DFT results

Q: What does PET-OMat-S (machine-learned potential) give for Eu<sub>2</sub>YAl<sub>6</sub>Ge<sub>6</sub> (P-31m, no. 162)?
A: The unit-cell volume is 328.7 Å³ and the number of formula units Z is 1.

Task: estimate the GAM result for LaRh3Al2 (P6/mmm).
Answer: unit-cell volume 106.9 Å³, number of atoms in the cell 6 and volume per atom 17.82 Å³

Task: estimate the PBE+D3(BJ) result for AuAlO<sub>2</sub> (P4/mmm, no. 123).
Answer: unit-cell volume 50.36 Å³, number of atoms in the cell 4 and volume per atom 12.59 Å³

Task: estimate the DFT-r2SCAN result for MgAl<sub>2</sub>B<sub>6</sub> (P6/mmm, no. 191).
Answer: volume of the conventional unit cell (Z = 1) 78.19 Å³